Simulation summary

Crystal  Symmetry  System  Theory  Result
TaNbC2  P63/mmc  (10-12) surface  r²SCAN  surface energy per unit area 2.60 J/m²
O₆PuRb₂Y  Fm-3m, cubic  T = 300 K  r²SCAN  ω at 50% κ_ph accumulation (100 nm grains) 86 cm⁻¹; ω at 90% κ_ph accumulation (100 nm grains) 315 cm⁻¹
La₁₂Ni₆O₂₅  C222, orthorhombic  -  r2SCAN+U  average QTAIM atomic volume of La 18.0 Å3; average QTAIM atomic volume of Ni 7.9 Å3; average QTAIM atomic volume of O 12.4 Å3
BaSr4O5  C2/m  (010) surface, 7.3 Å film  r²SCAN  surface EA 0.91 eV